| crystal | case | theory | remark | E_t − E_V, vertical transition 0 → +1 [eV] | vertical (Franck–Condon) 0 → +1 transition level below the CBM [eV] | E_t − E_V, vertical transition -1 → 0 [eV] | vertical (Franck–Condon) -1 → 0 transition level below the CBM [eV] |
|---|---|---|---|---|---|---|---|
| amorphous HfSiO4 | F on O's site, mean over sites | DFT-HSE06 | this method missed its lab check; a learned potential made the glass | 3.08 | 2.88 | 2.77 | 3.20 |